crystal  space group  functional  unit cell volume (hexagonal axes) [Å³]  number of formula units Z
Ga3Al2Sb5  R3m  PET-MAD-S 1.6 (machine-learned potential)  874.6  3